Simulation summary

When orthorhombic CuGaSiSe₄ [Aem2, orthorhombic] is calculated with HSE06 (remark: doubtful: it includes the strain energy of another functional's geometry), the ΔE vs. I-4 order is 46.60 meV per atom.
When orthorhombic AgZnCdTlS₄ [Aem2, orthorhombic] is calculated with PBEsol, the ΔE vs. I-4 order is 4.059 meV per atom.
When orthorhombic BeCu₂GeS₄ [Fmm2, orthorhombic] is calculated with r2SCAN+D3(BJ) (remark: doubtful: it includes the strain energy of another functional's geometry), the ΔE vs. I-4 order is 28.36 meV per atom.